At the r²SCAN level, Sc6Bi2SbSe3 (C2/m) shows an average volume per atom of 23.3 Å³ per atom.